Computed values

| Formula | Space group | Theory | Result |
|---|---|---|---|
| calcium magnesium indium oxide (CaMgIn4O8) | Pm, no. 6 | DFT-PBEsol | volume of the conventional unit cell (14 atoms) 193.2 Å³ |
| intermetallic Sr2Pd4AuSn3 | P-4m2, no. 115 | DFT (r2SCAN) | cell volume 228.0 Å³; number of atoms in the cell 10; volume per atom 22.80 Å³ |
| copper silicide (CuSi) | Immm, no. 71 | DFT (r2SCAN) | unit cell volume 110.5 Å³; number of formula units Z 4 |
| hafnium nickel gallium arsenide (HfNi2GaAs) | I4mm, no. 107 | MACE-MPA-0 (machine-learned potential) | unit cell volume (10 atoms) 147.1 Å³ |
| IrZn16Ge8Si8As31 | P1 | r2SCANh | unit cell volume 1397 Å³; number of atoms in the cell 64 |
| Mg2FeRhNi4C2 | I4/mmm, no. 139 | DFT-PBEsol | volume of the conventional unit cell (Z = 2) 220.5 Å³ |
| SrPo (strontium polonide) | Fm-3m, no. 225 | PET-MAD-S 1.6 (machine-learned potential) | unit cell volume (8 atoms) 316.9 Å³; volume per atom 39.62 Å³ |
| MgMoN2 | P63mc | hybrid DFT (HSE06) | cell volume (8 atoms) 84.90 Å³ |
| magnesium titanium oxide (Mg3Ti3O8) | C2/m, no. 12 | r2SCAN+U | unit cell volume 297.4 Å³; number of formula units Z 2 |
| iron nickel silicide (Fe5Ni6Si) | C2/m, no. 12 | DFT (r2SCAN) | unit cell volume (24 atoms) 266.9 Å³ |
| Lu2HgS4 | Fd-3m | PET-OMat-S+D3(BJ) (machine-learned potential) | unit cell volume 1339 Å³; number of atoms in the cell 56 |
| iron nickel phosphide (Fe2NiP) | I-4, no. 82 | DFT-PBE | cell volume V (Z = 8) 353.3 Å³ |
| TiCo | Pm-3m | BEEF-vdW | unit cell volume (2 atoms) 26.64 Å³; volume per atom 13.32 Å³ |
| Gd2Co2Si3Ge3 | C2, no. 5 | HISS | volume of the conventional unit cell 324.4 Å³; number of formula units Z 2; volume per atom 16.22 Å³ |
| wurtzite magnesium oxide | P63mc, no. 186 | SevenNet-l3i5 (machine-learned potential) | unit cell volume 48.84 Å³; number of atoms in the cell 4 |
| CdBiP | C2 | DFT-PBEsol | cell volume (12 atoms) 321.0 Å³; volume per atom 26.75 Å³ |